Simulation summary

We ran rev-vdW-DF2 on Nb3MoSe2S6 (space group Imm2) and found that its net magnetisation per formula unit is 0.00 μB.

When EuMn2Bi2 (space group P-3m1) is calculated with DFT (PBEsol) (remark: not the ground state), the net magnetisation per formula unit is 15.48 μB.

When Co2PdNi2 (space group R-3m) is calculated with r2SCAN+rVV10 (remark: another spin order may be lower), the net magnetisation per formula unit is 5.55 μB.

When MoCoZn2 (space group P4/mmm) is calculated with DFT (PBE) (remark: another spin order may be lower), the net magnetisation per formula unit is 1.73 μB.